pyrochlore Ca$_2$Sb$_2$O$_7$ by r2SCAN meta-GGA → cell volume V 1107 Å³, number of formula units Z 8
NbRuCu (space group I4mm, tetragonal) by optB88-vdW → conventional cell volume 89.32 Å³, number of atoms in the cell 6, volume per atom 14.89 Å³
Ti2N2O (space group Cmc21) by DFT-LDA → conventional cell volume (Z = 4) 316.3 Å³, volume per atom 15.82 Å³
HfMoN$_2$ (space group R$\bar{3}$m, rhombohedral) by HSE06 hybrid DFT → cell volume (hexagonal axes) 129.0 Å³, number of formula units Z 3
Mg$_4$Al$_3$Os(HPO$_4$)$_4$(PO$_4$)$_4$·8H$_2$O (space group P1, triclinic) by r2SCAN meta-GGA → volume of the conventional unit cell (Z = 1) 744.0 Å³, volume per atom 9.790 Å³
PdCu$_2$In (space group P4/mmm, tetragonal) by MACE-MPA-0 (machine-learned potential) → unit cell volume (4 atoms) 60.23 Å³
AgTi$_2$NbTe$_6$ (space group C2/m, monoclinic) by r2SCAN meta-GGA → conventional cell volume 558.4 Å³, number of atoms in the cell 20, volume per atom 27.92 Å³
CsAgGeF$_6$ (space group P312, trigonal) by r2SCAN meta-GGA → conventional cell volume 180.4 Å³, number of formula units Z 1